Computed values

crystal	space group	theory	mean spin splitting at the Fermi level in r2SCAN [meV]
tungsten aluminum germanide (WAlGe)	No. 153	r2SCAN with spin-orbit coupling	101
strontium gold germanide (SrAu3Ge)	No. 107	r2SCAN with spin-orbit coupling	182
CsAu3Ge	P4mm	r2SCAN with spin-orbit coupling	116